r2SCAN+U+rVV10 predicts that NiCl2F2 (space group P4/mbm) has a m*_DOS (electrons) of 6.8 m0, an effective density of states in the conduction band at room temperature of 4.4e+20 cm^-3, an energy separation to the next conduction band of the same spin of 0.00 eV, a mh of 1.0 m0, a mdh* of 2.8 m0 and an effective density of states for holes at room temperature of 1.2e+20 cm^-3.
r2SCAN+U gives CaMo2O(PO4)2 (space group Pnma) a m*_DOS (electrons) of 3.6 m0, an effective density of states in the conduction band at room temperature of 1.7e+20 cm^-3, an energy separation to the next conduction band of the same spin of 0.35 eV, a mh of 3.5 m0, a mdh* of 4.7 m0 and an effective density of states for holes at room temperature of 2.6e+20 cm^-3.
r2SCAN+U predicts that V2Gd5O12 (space group C2) has a m*_DOS (electrons) of 6.9 m0, an effective density of states in the conduction band at room temperature of 4.5e+20 cm^-3, an energy separation to the next conduction band of the same spin of 0.01 eV, an opposite-spin CB edge relative to the overall CB minimum of 0.10 eV, a mh of 3.4 m0 and a mdh* of 3.9 m0.
r2SCAN+U gives UKRb2Br8 (space group P2/m) a m*_DOS (electrons) of 10 m0, an effective density of states in the conduction band at room temperature of 8.3e+20 cm^-3, an energy separation to the next conduction band of the same spin of 0.00 eV, an opposite-spin CB edge relative to the overall CB minimum of 0.63 eV, a mh of 5.1 m0 and a mdh* of 5.9 m0.